Calculated properties

formula  space group  functional  result
monoclinic SrYScTe₄  P2/m, No. 10  HSE06  conventional cell volume (7 atoms) 243.2 Å³; volume per atom 34.74 Å³
rhombohedral BaCuAs₂  R3̄m, No. 166  PBEsol  unit cell volume (hexagonal axes) 273.8 Å³; number of atoms in the cell 12; volume per atom 22.81 Å³
tetragonal AgAuCdGeTe₄  I4̄, No. 82  SevenNet-l3i5 (machine-learned potential)  cell volume V 529.7 Å³; number of atoms in the cell 16
triclinic Sr₄Ca₄Mg₃Ag  P1, No. 1  r2SCAN  conventional cell volume (12 atoms) 478.9 Å³
tetragonal Au₄CuAg₄  I4̄2m, No. 121  r2SCAN  unit cell volume 326.5 Å³; number of formula units Z 2
triclinic Ba₄Sr₁₂LaAsS₁₆  P1̄, No. 2  r²SCAN+rVV10  unit cell volume 1951 Å³; number of formula units Z 2
orthorhombic Sc₂Ag₃Ge₃  Pmmn, No. 59  r2SCAN  volume of the unit cell 1458 Å³; number of formula units Z 10
triclinic (C₆H₈N₂)(C₆I₂F₄)  P1̄, No. 2  r²SCAN+rVV10  unit cell volume 340.5 Å³; number of formula units Z 1; volume per atom 12.16 Å³